Computed values

Task: estimate the r²SCAN+rVV10 result for boron monoselenide (R-3m) (at 600 K).
Answer: lattice thermal conductivity 41 W/(m·K), lattice thermal conductivity κ_pure of isotopically pure material 59 W/(m·K), lattice thermal conductivity at a grain size of 100 nm 23 W/(m·K), lattice thermal diffusivity α_L 18 mm²/s, isochoric heat capacity per unit volume 2.30 MJ/(m³ K) and heat-capacity-weighted anharmonic phonon linewidth as a percentage of frequency 0.48

Q: What does r²SCAN+rVV10 shifted to the HSE06 gap give for LaInPo2 (Amm2)?
A: The n (E ∥ a, λ = 589 nm) is 2.47, the refractive index for 589 nm light polarised parallel to the b-axis is 3.14 and the refractive index at 589 nm for light polarized along c is 4.98.

Q: What does HSE06 give for a random alloy of Ba0.65Ca0.35MoO4 (I4_1/a)?
A: The conduction band edge near k = (0.38, 0.36, 1) relative to the VBM is 5.49 eV.

Q: What does r²SCAN give for Ba2Ir2Si2B (C2/m)?
A: The first-neighbor distance r(Ir–B) is 1.95 Å, the first-neighbor distance r(Ir–Si) is 2.38 Å and the first-neighbor distance r(Ba–B) is 3.07 Å.